At the r2SCAN meta-GGA level, a (210)-oriented surface of γ-magnesium silver antimonide shows a work function φ of 4.10 eV. According to r²SCAN+rVV10, a (010)-oriented surface of La6Sb5Te (C2/m) (terminated by La2SbTe over La2Sb2) has a work function φ of 3.10 eV.